Simulation summary

orthorhombic CuK$_{2}$Sb (space group Cmcm) / r²SCAN+rVV10 / conventional cell volume (16 atoms): 506.6 Å³